r2SCAN meta-GGA run on YbOs2Si2 in I4/mmm finished: magnetic moment per formula unit = 0.00 μB
optB86b-vdW+SOC run on MnP2 in P6/mmm (remark: not the ground state) finished: magnetic moment per formula unit = 0.00 μB
r2SCAN meta-GGA run on FeSbTe in P21/c finished: magnetic moment per formula unit = 0.00 μB
HSEsol run on Mn2Cd2SSe3 in R3m (remark: not the ground state) finished: magnetic moment per formula unit = 10.0 μB
r2SCAN meta-GGA run on Cu2MgO4 in C2/c finished: magnetic moment per formula unit = 0.00 μB
r2SCAN+rVV10 run on C24H30Fe4O14 in P-1 finished: magnetic moment per formula unit = 0.00 μB
rev-vdW-DF2 run on BrCl3O in P21/m finished: magnetic moment per formula unit = 0.00 μB
r2SCAN meta-GGA run on Pt2ThS4 in I41/a finished: magnetic moment per formula unit = 0.00 μB
r2SCAN meta-GGA run on LiMn6Ge4Sb2 in P6/mmm finished: magnetic moment per formula unit = 18.14 μB
r2SCAN meta-GGA run on RbTaO2(SeO4) in P21/m finished: magnetic moment per formula unit = 0.00 μB
vdW-DF2 run on Ba2CuGe2O7 in P-421m (remark: other calculations of this phase find no net moment) finished: magnetic moment per formula unit = 1.00 μB
DFT (PBEsol) run on BaLa2Mn in R3m (remark: another spin order may be lower) finished: magnetic moment per formula unit = 1.33 μB